We ran r2SCAN on Nb2Pb in I4/mmm and found that its volume of the unit cell is 119.3 Å³ and its number of formula units Z is 2.

We ran r2SCAN on AsAuSr2 in R-3m and found that its unit cell volume (hexagonal axes) is 390.4 Å³, its number of atoms in the cell is 12 and its volume per atom is 32.53 Å³.

When Cu2CdSiSSe3 in Cm is calculated with r2SCAN, the cell volume is 344.5 Å³ and the number of formula units Z is 2.

When ordered SnS0.2Te0.8 in C2/m is calculated with r2SCAN, the unit cell volume (20 atoms) is 612.6 Å³ and the volume per atom is 30.63 Å³.

We ran r2SCAN on Co2IrRh in I-4m2 and found that its conventional cell volume is 100.7 Å³ and its number of atoms in the cell is 8.

When PtRhNiAl3 in P3m1 is calculated with vdW-DF-C09, the unit cell volume is 80.15 Å³ and the number of formula units Z is 1.

We ran r2SCAN on Al3CuMg2 in R-3m and found that its cell volume (hexagonal axes, Z = 3) is 304.7 Å³.

When CsSnSe3 in P-1 is calculated with r2SCAN+rVV10, the conventional cell volume (10 atoms) is 337.8 Å³.

We ran r2SCAN on C15 TaV2 and found that its unit cell volume (Z = 8) is 357.8 Å³ and its volume per atom is 14.91 Å³.

When Nb2NiS4 in P-1 is calculated with PET-OMat-S (machine-learned potential), the volume of the unit cell is 116.1 Å³ and the number of formula units Z is 1.

We ran PBEsol+D3(BJ) on ordered Hg0.75Zn0.25S0.75Te0.25 in Pm and found that its cell volume V (8 atoms) is 205.8 Å³.

When Al2In3Sb5 in Cm is calculated with HSE06, the unit cell volume is 652.1 Å³ and the number of formula units Z is 2.

When CrFe3Nb2 in P63/mmc is calculated with r2SCAN (remark: doubtful), the unit cell volume is 165.3 Å³ and the number of formula units Z is 2.

When Cl in R-3m is calculated with PET-MAD-S 1.6+D3(BJ) (machine-learned potential), the unit cell volume (hexagonal axes, 6 atoms) is 167.0 Å³.

When BO4Rb3 in P21/c is calculated with HSE06, the volume of the conventional unit cell is 620.2 Å³ and the number of formula units Z is 4.

When GaH2MnO4 in Fdd2 is calculated with r2SCAN+U, the unit-cell volume (Z = 8) is 518.4 Å³.

We ran HSEsol on Au2Ca4P4PdPt in Imm2 and found that its conventional cell volume is 478.0 Å³ and its number of formula units Z is 2.

When CSi5 in P3m1 is calculated with PET-MAD-S 1.6 (machine-learned potential), the unit cell volume is 99.97 Å³ and the number of formula units Z is 1.

When L10 CuNi in P4/mmm is calculated with PET-OMat-S (machine-learned potential), the unit-cell volume is 22.37 Å³ and the number of formula units Z is 1.

When hexagonal NbSi2 is calculated with r2SCAN, the unit-cell volume is 131.0 Å³ and the number of atoms in the cell is 9.

When Bi2Mn2O7 in Fd-3m is calculated with r2SCAN+U, the volume of the unit cell is 1045 Å³ and the number of formula units Z is 8.

When Ag3CuS2 in I41/amd is calculated with PBE+D3, the cell volume is 828.0 Å³ and the number of formula units Z is 8.

When In3LiNb4Ru8 in Pm-3m is calculated with PBEsol, the cell volume (16 atoms) is 244.0 Å³ and the volume per atom is 15.25 Å³.

We ran LDA on BaCaPb in P4/nmm and found that its unit cell volume (6 atoms) is 220.9 Å³.

When ScZrV2Bi2 in I4mm is calculated with rev-vdW-DF2, the unit cell volume is 248.8 Å³ and the number of atoms in the cell is 12.

When Co2Mn in P-3m1 is calculated with PBEsol, the unit cell volume is 29.94 Å³ and the number of atoms in the cell is 3.

When C2H6Te2 in P212121 is calculated with rVV10, the unit cell volume (40 atoms) is 565.9 Å³.

We ran r2SCAN on OSiY3 in Pnma and found that its cell volume (20 atoms) is 416.6 Å³ and its volume per atom is 20.83 Å³.

We ran PET-MAD-S 1.6 (machine-learned potential) on KNa2Sb in Fm-3m and found that its unit cell volume is 454.6 Å³ and its number of atoms in the cell is 16.

We ran r2SCAN on FeRh2Zn in P4/mmm and found that its unit cell volume (4 atoms) is 52.96 Å³.

When Ni2Rh2GeSi in Pmc21 is calculated with r2SCAN, the unit-cell volume (12 atoms) is 148.3 Å³.

When NaCa3Sn8P8 in R-3m is calculated with r2SCAN, the cell volume V (hexagonal axes, 60 atoms) is 1453 Å³.